DFT results

Q: What does r²SCAN+U give for Nb₂CuLaO₇Cl (Pbam)?
A: The Nb 4d orbital occupancy per atom is 2.5, the occupied Nb 4d band centre relative to the VBM is -4.12 eV, the O 2p orbital occupancy per atom is 4.8, the occupied O 2p band centre relative to the VBM is -2.70 eV, the Cl 3p orbital occupancy per atom is 5.6 and the occupied Cl 3p band centre relative to the VBM is -1.57 eV.

Q: What does r²SCAN+rVV10 give for SnNa₂K₃P₃ (Cmce)?
A: The energy separation between the two highest valence bands is 0.00 eV.

Q: What does r²SCAN+rVV10 with HSE06 band edges give for Ca vacancy in CaAs (P-62m) (site 3g at 0.65 0 0.5, in the growth that favours it most) (remark: further charges may be stable)?
A: The formation energy for EF in the middle of the band gap is 1.62 eV.

Task: estimate the r²SCAN result for MnMoZr (Imma).
Answer: 4d-projected local density of states at the Fermi level per eV per zirconium atom 0.62, 4d-projected local density of states at the Fermi level per eV per molybdenum atom 0.58 and 3d-projected local density of states at the Fermi level per eV per manganese atom 0.56

Task: estimate the r²SCAN+rVV10 result for Pd(AsF6)2 (P-1).
Answer: vib. free energy (50 K) 63 meV atom⁻¹, vib. free energy (100 K) 61 meV atom⁻¹, vib. free energy (200 K) 50 meV atom⁻¹, vib. free energy (298 K) 30 meV atom⁻¹, vib. free energy (600 K) -64 meV atom⁻¹ and vib. free energy (1000 K) -246 meV atom⁻¹

Task: estimate the BLYP result for SrCs₂F₄ (I4/mmm) (+1% isotropic strain within the (001) plane).
Answer: strain energy Es 0.851 meV atom⁻¹ and avg. in-plane stress (+ = tension) 0.533 GPa

Task: estimate the r²SCAN result for InPdY₂ (P4/mmm).
Answer: DOS(EF) 0.49 per eV per atom

Q: What does r²SCAN give for AuRhRu₂La₆ (R3)?
A: The shortest La–Rh bond length is 2.84 Å, the shortest La–Ru bond length is 2.86 Å and the shortest La–Au bond length is 3.04 Å.

Task: estimate the r²SCAN result for AuRhNi₂ (P4/mmm).
Answer: σ_abs/V for a small spherical nanoparticle in water at λ = 400–700 nm 15 μm²/μm³ and σ_abs/V for a small spherical nanoparticle in water at λ = 700–1350 nm 2.8 μm²/μm³

Task: estimate the r²SCAN shifted to the HSE06 gap result for Al₄CaSi₂O₁₁ (Cc).
Answer: photon energy at which the direct absorption coefficient reaches 1 μm⁻¹ 7.71 eV, calculated absorption edge offset above Eg 0.35 eV, photon energy at which the direct absorption coefficient reaches 10 μm⁻¹ 8.00 eV, α_dir(589 nm) 0.00 per μm and ideal solar cell efficiency η (thickness L = 0.5 μm, direct absorption) 0.0 %

Task: estimate the r²SCAN+rVV10 result for BiCuSrSb (P4/nmm).
Answer: average QTAIM charge of Sr 1.38 e, average QTAIM charge of Cu -0.11 e, average QTAIM charge of Bi -0.49 e and average QTAIM charge of Sb -0.78 e

Q: What does r²SCAN+rVV10 with HSE06 band edges give for a sulfur-on-tin antisite defect in SnHfS₃ (Pnma) (remark: further charges may be stable)?
A: The E_ZPL (electron capture, initial charge +2) is 1.44 eV, the reorganisation energy λ for electron capture by a centre of charge +2 is 0.83 eV, the average phonon energy ⟨ħω⟩ for electron trapping at a defect of charge +2 is 21 meV, the classical nonradiative multiphonon (NMP) barrier for electron capture in charge state +2 is 0.12 eV, the PL band maximum ħω_max for radiative capture of a CBM electron in charge state +2 is 0.62 eV and the PL FWHM (300 K, electron capture, initial charge +2) is 0.50 eV.

Task: estimate the rVV10 result for a sheet of MnTe2S6 (C2/m) (2 layers).
Answer: energy of cleavage 0.4 J/m2

Q: What does r²SCAN+rVV10 give for RuAu₂Cl₆ (C2/c)?
A: The N(EF) with SOC is 0.32 per eV per atom.

Task: estimate the r²SCAN+U+rVV10 result for MnLiKI₄ (I4̄).
Answer: volume per atom 39 Å3/atom

Task: estimate the PBEsol+DMFT result for TaNbMo2 (Pmmm) (-1% biaxial strain in the (010) plane).
Answer: largest screened d-shell local moment in the paramagnetic phase 0.058 μB, largest instantaneous d-electron local moment 1.753 μB and m*/m_band 1.070

Q: What does r²SCAN give for K2Ni12As7 (P-6)?
A: The shortest Ni–As bond length is 2.26 Å and the shortest K–As bond length is 3.01 Å.

Task: estimate the r²SCAN result for ZnPd₂ (I4/mmm).
Answer: CIELAB lightness 82, a* 0.00, CIELAB b* 7 and C* 7

Q: What does HSEsol give for MoCa₂O₅ (C2) (P = 3 GPa)?
A: The lowest q = 0 optical phonon frequency ν_opt (minus sign if imaginary) is 165.7 cm^-1.

Q: What does r²SCAN give for the a-Al₀.₉La₀.₁O₀.₉₁N₀.₃₉–GaN interface (remark: a learned potential made the glass)?
A: The mass density of the insulator is 3.36 g/cc and the high-frequency dielectric constant of the insulator is 3.31.

Task: estimate the r²SCAN result for Sn₄AuPd₃Sr₂ (P4̄m2).
Answer: average QTAIM charge of Sr 1.43 e, average QTAIM charge of Pd -0.89 e, average QTAIM charge of Au -0.95 e and average QTAIM charge of Sn 0.19 e

Q: What does N12 give for a neutral H interstitial in CuGa2Te4 (I-42m) (35-atom cell)?
A: The N(E) within ~0.4 eV of EF is 0.383 states/eV per atom.

Task: estimate the r²SCAN+U result for MnVP₂O₁₀H₂ (P1̄).
Answer: on-site magnetic moment m_Mn 2.63 μB and on-site magnetic moment m_V 0.81 μB

Q: What does RPA+ on HSE06's orbitals give for interstitial fluorine diffusion in zinc-blende ZnSe (charge state -1) (remark: this method missed its lab check)?
A: The energy barrier for migration in three dimensions is 1.29 eV.

Q: What does PBEsol give for TiVMoPt (F-43m)?
A: The c44 is 89.83 GPa, the Poisson's ratio (Hill) is 0.323, the longitudinal sound speed in the polycrystalline material is 5.631 km/s, the shear sound speed (polycrystalline) is 2.882 km/s and the Debye temperature (elastic) is 394.7 K.

Q: What does PBEsol give for AuPd₄ (Immm) (+0.5% isotropic strain within the (010) plane)?
A: The lowest q = 0 optical phonon frequency ν_opt (minus sign if imaginary) is 68.75 cm^-1.

Task: estimate the r²SCAN result for InTi₅ (P6̄2m).
Answer: Ti 3d orbital occupancy per atom 2.9, occupied Ti 3d band center relative to the Fermi level -1.25 eV, In 5s orbital occupancy per atom 1.2, occupied In 5s band center relative to the Fermi level -6.49 eV, In 5p orbital occupancy per atom 2.8 and occupied In 5p band center relative to the Fermi level -2.69 eV

Q: What does TM give for a neutral missing hafnium atom in InRhRuHf (F4̄3m) (32-atom simulation cell, with respect to the elemental phases) (remark: doubtful: it includes the strain energy of another functional's geometry)?
A: The energy of formation is 5.4 eV.

Task: estimate the PBEsol result for a (001) film of Ca2PtAs2 (about 10 Å thick (on the ordered crystal's own axes), with Sb for the outermost As).
Answer: N(E) within ~0.2 eV of EF 0.501 states/eV per atom

Q: What does r²SCAN give for La2TiVN5 (Cmc21)?
A: The average QTAIM charge of La is 1.93 e, the average QTAIM charge of Ti is 1.99 e, the average QTAIM charge of V is 1.91 e and the average QTAIM charge of N is -1.55 e.

Q: What does r²SCAN+rVV10 give for alpha-BeCl2 (Ibam)?
A: The Be phonon band center is 504 cm^-1 and the Cl phonon band center is 190 cm^-1.

Q: What does DD-r²SCANH give for Si substituting for In (site 2 of 3) in In3Al3P5As (P1) (1 in 6) (remark: doubtful)?
A: The calculated maximum gap around the Fermi energy is 1.587 eV, the net spin magnetisation per cell is 0.000 μB and the max. atomic spin moment ms is 0.000 μB.